Calculated properties

r2SCAN meta-GGA run on Cu2Zn0.75Fe0.25SiS4 (Pmn2_1, No. 31), randomly substituted solid solution finished: mixing energy per atom (ΔE_mix) = -0.1 meV/atom, enthalpic interaction parameter = -0.004 eV per shared site, mass per unit volume = 4.02 g cm⁻³, relative volume deviation from Vegard's law = 0.0 %
r2SCAN meta-GGA run on Cu2Cd0.917Mg0.083SiSe4 (Pmn2_1, No. 31), randomly substituted solid solution finished: mixing energy per atom (ΔE_mix) = 0.1 meV/atom, enthalpic interaction parameter = 0.012 eV per shared site, mass per unit volume = 5.35 g cm⁻³, relative volume deviation from Vegard's law = 0.0 %
r2SCAN meta-GGA run on ScP0.767S0.233 (Fm-3m, No. 225), randomly substituted solid solution finished: mixing energy per atom (ΔE_mix) = -54.8 meV/atom, enthalpic interaction parameter = -0.613 eV per shared site, mass per unit volume = 3.41 g cm⁻³, relative volume deviation from Vegard's law = 0.0 %
r2SCAN meta-GGA run on Nb0.5Fe0.5B (Cmcm, No. 63), randomly substituted solid solution finished: mixing energy per atom (ΔE_mix) = 142.8 meV/atom, enthalpic interaction parameter = 1.142 eV per shared site, total spin moment per atom = 0.60 μB/atom, mass per unit volume = 7.02 g cm⁻³, relative volume deviation from Vegard's law = 4.4 %
r2SCAN meta-GGA run on Ca0.75Y0.25B6 (Pm-3m, No. 221), randomly substituted solid solution finished: mixing energy per atom (ΔE_mix) = -7.4 meV/atom, enthalpic interaction parameter = -0.275 eV per shared site, mass per unit volume = 2.78 g cm⁻³, relative volume deviation from Vegard's law = -0.3 %
r2SCAN meta-GGA run on Zr0.733Ti0.267N (Fm-3m), random alloy finished: mixing energy per atom (ΔE_mix) = 44.7 meV/atom, enthalpic interaction parameter = 0.457 eV per shared site, mass per unit volume = 6.80 g cm⁻³, relative volume deviation from Vegard's law = 0.9 %
r²SCAN+rVV10 run on CdSi0.767Sn0.233P2 (I-42d, No. 122), randomly substituted solid solution finished: mixing energy per atom (ΔE_mix) = 8.8 meV/atom, enthalpic interaction parameter = 0.197 eV per shared site, mass per unit volume = 4.23 g cm⁻³, relative volume deviation from Vegard's law = -0.1 %
r2SCAN meta-GGA run on BN0.969As0.031 (F-43m), random alloy finished: mixing energy per atom (ΔE_mix) = 109.9 meV/atom, enthalpic interaction parameter = 7.374 eV per shared site, mass per unit volume = 3.64 g cm⁻³, relative volume deviation from Vegard's law = 0.5 %
r2SCAN meta-GGA run on Cu2SiSe2.25S0.75 (Cc, No. 9), randomly substituted solid solution finished: mixing energy per atom (ΔE_mix) = 6.2 meV/atom, enthalpic interaction parameter = 0.067 eV per shared site, mass per unit volume = 4.99 g cm⁻³, relative volume deviation from Vegard's law = -0.1 %
r2SCAN meta-GGA run on Co0.746Ni0.254 (Fm-3m, No. 225), randomly substituted solid solution finished: mixing energy per atom (ΔE_mix) = 10.7 meV/atom, enthalpic interaction parameter = 0.056 eV per shared site, total spin moment per atom = 1.55 μB/atom, mass per unit volume = 9.15 g cm⁻³, relative volume deviation from Vegard's law = -0.7 %
r2SCAN meta-GGA run on Cr1.5Ta0.5AlC (P6_3/mmc, No. 194), randomly substituted solid solution finished: mixing energy per atom (ΔE_mix) = 52.8 meV/atom, enthalpic interaction parameter = 0.563 eV per shared site, mass per unit volume = 7.03 g cm⁻³, relative volume deviation from Vegard's law = 2.3 %
r²SCAN+rVV10 run on CdSi0.9Sn0.1As2 (I-42d, No. 122), randomly substituted solid solution finished: mixing energy per atom (ΔE_mix) = 3.7 meV/atom, enthalpic interaction parameter = 0.165 eV per shared site, mass per unit volume = 5.16 g cm⁻³, relative volume deviation from Vegard's law = 0.0 %
r2SCAN meta-GGA run on Zn1.5Mg0.5PN3 (Cmc21), random alloy finished: mixing energy per atom (ΔE_mix) = 0.3 meV/atom, enthalpic interaction parameter = 0.006 eV per shared site, mass per unit volume = 4.81 g cm⁻³, relative volume deviation from Vegard's law = 0.0 %
r2SCAN meta-GGA run on Cu0.75Mg0.25WO4 (P2/c, No. 13), randomly substituted solid solution (remark: The cell didn't keep the structure that is given, since it was strained by 6%, so its values are those of a distorted form) finished: mixing energy per atom (ΔE_mix) = 6.5 meV/atom, enthalpic interaction parameter = 0.209 eV per shared site, mass per unit volume = 7.58 g cm⁻³
r2SCAN meta-GGA run on C0.027Ge0.973 (Fd-3m, No. 227), randomly substituted solid solution finished: mixing energy per atom (ΔE_mix) = 63.2 meV/atom, enthalpic interaction parameter = 2.381 eV per shared site, mass per unit volume = 5.33 g cm⁻³, relative volume deviation from Vegard's law = 0.0 %
r²SCAN+rVV10 run on Ge0.133Pb0.867Se (Fm-3m, No. 225), randomly substituted solid solution finished: mixing energy per atom (ΔE_mix) = 12.3 meV/atom, enthalpic interaction parameter = 0.213 eV per shared site, mass per unit volume = 7.85 g cm⁻³, relative volume deviation from Vegard's law = 1.6 %